{"compound": "SiGe", "space_group": "C2/m", "method": "GGA-PBEsol", "unit cell volume [Å³]": 340.5, "number of formula units Z": 8}
{"compound": "rock-salt cadmium oxide", "method": "GGA-PBE", "unit cell volume (Z = 4) [Å³]": 109.4}
{"compound": "WCo2Pt", "space_group": "P4/mmm", "method": "r²SCAN", "unit cell volume [Å³]": 50.71, "number of atoms in the cell": 4}
{"compound": "Sn3Ge3Si2", "space_group": "P3m1", "method": "GGA-PBEsol", "unit cell volume [Å³]": 209.7, "number of atoms in the cell": 8, "volume per atom [Å³]": 26.22}
{"compound": "Cu2ThSe4", "space_group": "Cccm", "method": "r²SCAN+rVV10", "unit cell volume [Å³]": 631.7, "number of atoms in the cell": 28, "volume per atom [Å³]": 22.56}
{"compound": "Cu2SeSO8", "space_group": "Amm2", "method": "GGA-PBEsol", "unit cell volume (Z = 2) [Å³]": 274.7}
{"compound": "MgS2", "space_group": "Pa-3", "method": "r²SCAN", "unit cell volume [Å³]": 227.9, "number of formula units Z": 4}
{"compound": "tungsten disulfide (WS2)", "space_group": "Fd-3m", "method": "GGA-PBE", "unit cell volume (Z = 16) [Å³]": 853.4}
{"compound": "TaNbV4", "space_group": "F-43m", "method": "vdW-DF3-opt2", "unit cell volume [Å³]": 355.7, "number of formula units Z": 4}
{"compound": "LuTaP2", "space_group": "P63/mmc", "method": "r²SCAN+rVV10", "unit cell volume (Z = 2) [Å³]": 142.2, "volume per atom [Å³]": 17.78}
{"compound": "LaY4", "space_group": "I4/m", "method": "HSE", "unit cell volume [Å³]": 345.6, "number of atoms in the cell": 10}
{"compound": "Cs2Pt3S2Se2", "space_group": "Fmm2", "method": "GGA-PBE", "unit cell volume [Å³]": 1098, "number of formula units Z": 4, "volume per atom [Å³]": 30.51}
{"compound": "α-HgI2", "space_group": "P42/nmc", "method": "rVV10", "unit cell volume [Å³]": 246.0, "number of atoms in the cell": 6, "volume per atom [Å³]": 41.01}
{"compound": "VGaAl2", "space_group": "I4/mmm", "method": "r²SCAN", "unit cell volume [Å³]": 115.3, "number of formula units Z": 2}
{"compound": "chalcopyrite copper gallium diselenide", "space_group": "I-42d", "method": "PET-OMat-S (machine-learned potential)", "unit cell volume (16 atoms) [Å³]": 361.9, "volume per atom [Å³]": 22.62}
{"compound": "silicon ditelluride (SiTe2)", "space_group": "I-42d", "method": "DFT-LDA", "remark": "doubtful: it relaxed to a cell whose proportions differ from the given one's by over 8%", "unit cell volume (12 atoms) [Å³]": 370.1, "volume per atom [Å³]": 30.84}